DFT results

compound	symmetry	method	calculated VBM–CBM gap [eV]
Al₂VZn	I4/mmm	DFT (r2SCAN)	0.00